DFT results

Q: What does PET-OMat-S (machine-learned potential) give for Co2Pt7 [Fmmm, no. 69]?
A: The volume of the conventional unit cell is 530.0 Å³ and the number of formula units Z is 4.

Task: estimate the r2SCAN+D3(BJ) result for NbTiS3Te [P3m1, no. 156].
Answer: unit cell volume 126.7 Å³ and number of formula units Z 1

Q: What does PBE+D3 give for CdHgSeTe [R3m, no. 160]?
A: The unit cell volume (hexagonal axes) is 386.3 Å³ and the number of formula units Z is 3.

Task: estimate the DFT-PBEsol result for LiCu2TaO4 [C2/c].
Answer: volume of the unit cell (32 atoms) 369.6 Å³ and volume per atom 11.55 Å³